Ga3Sr2Ge (Pmm2) by r²SCAN -> energy above hull 5 meV/atom, cohesive energy 3.31 eV/atom, states at Fermi level 0.26 per eV per atom, unenhanced Sommerfeld coefficient 3.66 mJ/(mol K²), density 5.02 g/cm³
Y3Ag2Au (P4/mmm) by r²SCAN -> energy above hull 9 meV/atom, cohesive energy 4.11 eV/atom, states at Fermi level 0.53 per eV per atom, unenhanced Sommerfeld coefficient 7.56 mJ/(mol K²), density 7.99 g/cm³, formation energy with spin-orbit coupling -0.537 eV/atom
Rh7Yb4Ge6 (Im-3m) by r²SCAN -> energy above hull 12 meV/atom, cohesive energy 4.97 eV/atom, states at Fermi level 1.19 per eV per atom, unenhanced Sommerfeld coefficient 47.9 mJ/(mol K²), density 10.64 g/cm³, formation energy with spin-orbit coupling -0.904 eV/atom
MnMo2V3 (Cmmm) by r²SCAN -> energy above hull 43 meV/atom, cohesive energy 4.87 eV/atom, states at Fermi level 0.49 per eV per atom, unenhanced Sommerfeld coefficient 6.96 mJ/(mol K²), density 7.94 g/cm³
CuCoZr4P2 (Pm) by r²SCAN -> energy above hull 8 meV/atom, cohesive energy 5.72 eV/atom, states at Fermi level 0.53 per eV per atom, unenhanced Sommerfeld coefficient 10.00 mJ/(mol K²), density 6.75 g/cm³
Al3Mo (Immm) by r²SCAN -> energy above hull 44 meV/atom, cohesive energy 4.41 eV/atom, states at Fermi level 0.33 per eV per atom, unenhanced Sommerfeld coefficient 3.08 mJ/(mol K²), density 4.91 g/cm³
ZrScS (P4/nmm) by r²SCAN -> energy above hull 83 meV/atom, cohesive energy 5.56 eV/atom, states at Fermi level 0.79 per eV per atom, unenhanced Sommerfeld coefficient 5.61 mJ/(mol K²), density 4.64 g/cm³
ZnCo8Y3 (R3m) by r²SCAN -> energy above hull 85 meV/atom, cohesive energy 4.39 eV/atom, states at Fermi level 0.89 per eV per atom, unenhanced Sommerfeld coefficient 25.2 mJ/(mol K²), density 7.55 g/cm³